First-principles data

We ran vdW-DF2 on 1T-hafnium diselenide (P-3m1, No. 164) (+3% axial strain along [0001] at fixed cross-section) and found that its hole mass (harmonic mean over directions) is 0.284 m_e, its energy relative to the unstrained cell is 1.876 meV/atom and its uniaxial stress, positive in tension is 0.687 GPa.
We ran GGA-PBEsol on Ru2NiGe2 (I4mm, No. 107) and found that its computed band gap is 0.00 eV.
We ran r²SCAN on Ba3Mn2S6 (I4/mmm, No. 139) and found that its density of states within about 0.4 eV of the Fermi level is 0.326 states/eV per atom, its spin polarisation near the Fermi level is 70.50 % and its largest spin moment on one atom is 3.823 μB.
We ran r²SCAN+rVV10 on amorphous silicon-nitrogen-hydrogen (46 at.% Si, 19 at.% N and 35 at.% H, ρ = 1.956 g/cm³) (remark: a learned potential made the glass; this method failed its lab check; its conductivities tend to be low) and found that its Allen-Feldman thermal conductivity (100 K) is 0.278 W/(m K), its Allen-Feldman thermal conductivity (150 K) is 0.371 W/(m K), its Allen-Feldman thermal conductivity (200 K) is 0.434 W/(m K), its Allen-Feldman thermal conductivity (250 K) is 0.477 W/(m K), its Allen-Feldman thermal conductivity (400 K) is 0.551 W/(m K) and its Allen-Feldman thermal conductivity (500 K) is 0.576 W/(m K).
We ran r²SCAN on the (110) surface of V6GeSb (Pm-3) (ending in half a plane of GeSb over 2 V) and found that its outer atoms move out from slab middle (Sb) is 0.09 Å and its outer atoms move out from slab middle (Ge) is -0.19 Å.
When C6H15NO8 (P21, No. 4) is calculated with r²SCAN+rVV10 and r²SCAN, the largest longitudinal e is 0.73 C/m², the largest longitudinal d is 9.0 pC/N, the size of hydrostatic d is 9.5 pC/N, the largest longitudinal g is 180 mV m/N, the largest thickness coupling k2 is 11.7 % and the largest clamped film e31f is 0.12 C/m².
We ran r²SCAN+U on RbNiRhF6 (P312, No. 149) and found that its electrons per atom (filled shells, Rb 4p) is 6.0, its band centre from the valence band top (filled shells, Rb 4p) is -8.83 eV, its electrons per atom (filled shells, Ni 3d) is 8.1, its band centre from the valence band top (filled shells, Ni 3d) is -2.85 eV, its electrons per atom (filled shells, Rh 4d) is 7.1 and its band centre from the valence band top (filled shells, Rh 4d) is -1.71 eV.
We ran r²SCAN on AgCuS4 (P2/c, No. 13) and found that its colour CIELAB (L*) is 54, its colour CIELAB (a*) is 22, its colour CIELAB (b*) is 2 and its colour CIELAB (C*) is 22.
When CaTi2O5 (Pbam, No. 55) is calculated with r²SCAN, the bulk over shear modulus is 2.06, the longitudinal sound speed is 7.86 km/s, the transverse sound speed is 4.27 km/s, the mean sound speed is 4.77 km/s, the Debye temperature is 623 K and the minimum lattice thermal conductivity is 1.8 W/(m K).
When C32H26O8 (P-1, No. 2) is calculated with r²SCAN+rVV10, the mean Bader basin volume (C) is 9.6 Å³, the mean Bader basin volume (H) is 6.3 Å³ and the mean Bader basin volume (O) is 14.7 Å³.
When BaNbAs (P4/nmm, No. 129) is calculated with GGA-PBEsol, the density of states within about 0.4 eV of the Fermi level is 0.507 states/eV per atom.
When the (001) surface plane of AsPO4 (Pnma, No. 62) (outermost layer 2 O (out of PO2), subsurface As, P (out of PO2) and O) is calculated with r²SCAN+rVV10, the surface energy is 0.73 J/m².
When In5AsSb4 (R3m, No. 160) is calculated with r²SCAN, the lowest optical phonon at the zone centre (negative if imaginary) is 26.51 cm⁻¹.
We ran r²SCAN shifted to the HSE06 gap on IrPTe (P213, No. 198) and found that its refractive index at long wavelengths is 3.84, its electronic permittivity is 14.7, its refractive index at 589 nm is 4.52, its onset of direct absorption at 1 per μm is 2.26 eV, its computed onset above band gap is 0.71 eV and its onset of direct absorption at 10 per μm is 2.63 eV.
When C7H5Br2NO2 (P-1, No. 2) (uniaxial strain ε = +2% along [010]) is calculated with r²SCAN+D3(BJ), the longest distance from Br to its first shell of neighbours is 1.898 Å and the mean transverse strain is -0.501 %.
When BiReO4 (Cmcm, No. 63) is calculated with r²SCAN, the bulk modulus is 148 GPa.
When Ca2ZrPt4Ge3 (P-4m2, No. 115) is calculated with r²SCAN, the interband ε2 (3 eV) is 9.6 and the interband ε2 (5 eV) is 8.4.
When ZnAlON (Pca21, No. 29) is calculated with r²SCAN, the bulk modulus is 177 GPa.
We ran r²SCAN on Na2In3Ge (Cm) and found that its volume is 25.9 Å³ per atom.
We ran r²SCAN on the (100) surface of BaAg2GeS4 (I-42m) and found that its surface energy is 0.36 J/m².
We ran r²SCAN+rVV10 on BaYAgTe2Se (Cmcm, No. 63) (for T = 300 K) and found that its lattice thermal conductivity (a) is 2.3 W/(m K), its lattice thermal conductivity (b) is 1.4 W/(m K) and its lattice thermal conductivity (c) is 1.7 W/(m K).
When Ca3PCl3 perovskite is calculated with r²SCAN+rVV10, the density is 2.37 g/cm³, the energy above competing phases is -29 meV/atom and the cohesive energy is 4.38 eV/atom.
When RbNa3Cu2As2 (Pm, No. 6) is calculated with r²SCAN, the quadrupole coupling size (Cu) is 45.8 MHz and the highest NQR line (Cu) is 23.0 MHz.
We ran r²SCAN on RbFeUS3 (Cmcm, No. 63) and found that its magnetisation is 0.077 T and its spin polarisation at Fermi level is -100 %.